- ZrNb5C5 (C2/m): r2SCAN volume of the unit cell 273.7 Å³, number of formula units Z 2, volume per atom 12.44 Å³
- tetragonal Ca$_{4}$Mg (P$\bar{4}$2$_{1}$c): PBEsol unit cell volume 380.2 Å³, number of formula units Z 2
- monoclinic ZnAl$_{2}$SnN$_{4}$ (Pm): PBEsol cell volume V (8 atoms) 95.34 Å³
- monoclinic MoReS$_{4}$ (Pm): rev-vdW-DF2 cell volume (6 atoms) 106.8 Å³